Simulation summary

## trigonal Pt3Ag2Cu in P-3m1, under uniaxial strain of +1% in the [11-20] direction
PET-MAD-S 1.6 (machine-learned potential) results
lowest zone-center optical phonon frequency (negative if imaginary): 28.89 cm^-1

## monoclinic CuCdAlS3 in Cm, ε_biax = -1% in the (001) plane
PBEsol results
lowest zone-center optical phonon frequency (negative if imaginary): 57.43 cm^-1

## hexagonal LiO, [0001]–[11-20] shear strain: +1.5%
r²SCAN results
lowest zone-center optical phonon frequency (negative if imaginary): 135.5 cm^-1
mean clamped-ion dielectric constant: 2.878
static refractive index n(0) averaged over directions: 1.697

## AgAlSe2 in P3m1
PBEsol results
lowest zone-center optical phonon frequency (negative if imaginary): 52.89 cm^-1

## monoclinic Ir2Hg5 in C2/m
r²SCAN results
lowest zone-center optical phonon frequency (negative if imaginary): 41.05 cm^-1

## cubic ScPdNi4 in F-43m, under uniaxial strain of +3% in the [110] direction
SevenNet-0 (machine-learned potential) results
lowest zone-center optical phonon frequency (negative if imaginary): 78.75 cm^-1

## rhombohedral KCe2FeO6 in R-3
CHGNet 0.3.0+D3(BJ) (machine-learned potential) results
lowest zone-center optical phonon frequency (negative if imaginary): 57.53 cm^-1

## rhombohedral Ni5AuSn6 in R-3, pressurized to 12 GPa
PET-OMat-S (machine-learned potential) results
lowest zone-center optical phonon frequency (negative if imaginary): 67.05 cm^-1

## CuPS3 in P42/mnm, at 2 GPa
r²SCAN+D4 results
lowest zone-center optical phonon frequency (negative if imaginary): 45.75 cm^-1
mean clamped-ion dielectric constant: 7.037
static refractive index n(0) averaged over directions: 2.653

## orthorhombic EuSe2 in Immm
MACE-MPA-0 (machine-learned potential) results
lowest zone-center optical phonon frequency (negative if imaginary): -28.03 cm^-1

## tetragonal Ba2Mn3As2O2 in I-4m2
MACE-MPA-0 (machine-learned potential) results
lowest zone-center optical phonon frequency (negative if imaginary): 71.81 cm^-1

## cubic TiPdCuIn in F-43m
HSE06 results
lowest zone-center optical phonon frequency (negative if imaginary): 116.6 cm^-1

## orthorhombic RuN2 in Pnnm
r²SCAN results
lowest zone-center optical phonon frequency (negative if imaginary): 185.1 cm^-1

## orthorhombic B3N2P in Imm2, ε_biax = +2.4% in the (100) plane
r²SCAN results
lowest zone-center optical phonon frequency (negative if imaginary): 386.7 cm^-1

## tetragonal HfVO4 in I4_1md
PBEsol results
lowest zone-center optical phonon frequency (negative if imaginary): 86.71 cm^-1

## Zn3S2Te in P63mc
Stillinger-Weber (force field) results
lowest zone-center optical phonon frequency (negative if imaginary): 35.61 cm^-1

## Ti2SSe3 in Pm, +1.5% uniaxial strain along [100]
rVV10 results
lowest zone-center optical phonon frequency (negative if imaginary): -80.83 cm^-1

## AlB2-type ZrB2, under uniaxial strain of -1.6% in the [1-100] direction
r²SCAN results
lowest zone-center optical phonon frequency (negative if imaginary): 450.6 cm^-1

## α-cristobalite SiO2 in P4_12_12, ε_biax = -1% in the (100) plane
r²SCAN results
lowest zone-center optical phonon frequency (negative if imaginary): 59.48 cm^-1

## tetragonal Co2HfGa in P4/mmm
r²SCAN results
lowest zone-center optical phonon frequency (negative if imaginary): 111.9 cm^-1

## rhombohedral Ti2SiN in R-3m
r²SCAN results
lowest zone-center optical phonon frequency (negative if imaginary): 176.4 cm^-1

## tetragonal ScTiPtGa in P4mm
HSE06 results
lowest zone-center optical phonon frequency (negative if imaginary): 96.36 cm^-1

## tetragonal Mg5ZnO6 in P4/mmm
PBEsol results
lowest zone-center optical phonon frequency (negative if imaginary): 120.8 cm^-1
mean phonon thermal conductivity κph at a temperature of 300 K: 20.62 W/m-K
phonon thermal conductivity κph in the plane normal to c at 300 K: 23.97 W/m-K
c-axis lattice thermal conductivity at 300 K: 13.93 W/m-K
directionally averaged lattice thermal conductivity at 300 K without isotope scattering: 21.64 W/m-K

## monoclinic Ti2VMoC4 in P2/m
PBEsol results
lowest zone-center optical phonon frequency (negative if imaginary): 176.5 cm^-1
electron-phonon coupling constant λ: 0.581
mean free path of electrons at 300 K: 4.090 nm

## TlSbTe2 in R3m
HSE06 results
lowest zone-center optical phonon frequency (negative if imaginary): 39.53 cm^-1

## monoclinic NiP2, +3% biaxial strain parallel to (010), zero out-of-plane strain
PET-OMat-S (machine-learned potential) results
lowest zone-center optical phonon frequency (negative if imaginary): 121.9 cm^-1

## In2AlP2As in P3m1
PET-OMat-S (machine-learned potential) results
lowest zone-center optical phonon frequency (negative if imaginary): 48.83 cm^-1

## InGa5Te3Se3 in Cm, -2% uniaxial strain along [010]
r²SCAN+D3(BJ) results
lowest zone-center optical phonon frequency (negative if imaginary): 42.66 cm^-1

## tetragonal VCo2Zn in P4/mmm, [110]–[001] shear strain: +3%
PET-OMat-S (machine-learned potential) results
lowest zone-center optical phonon frequency (negative if imaginary): 168.6 cm^-1

## orthorhombic Rb2PtSe2 in Immm, ε_biax = +1.2% in the (100) plane
PBEsol results
lowest zone-center optical phonon frequency (negative if imaginary): 50.88 cm^-1
mean clamped-ion dielectric constant: 6.030
static refractive index n(0) averaged over directions: 2.456

## orthorhombic PtPd2 in Cmcm, keeping the PtNi2 lattice
PBEsol results
lowest zone-center optical phonon frequency (negative if imaginary): 166.7 cm^-1

## tetragonal Fe3CoMn2 in P4/mmm, pressurized to 10 GPa
PBEsol results
remark: doubtful
lowest zone-center optical phonon frequency (negative if imaginary): 136.6 cm^-1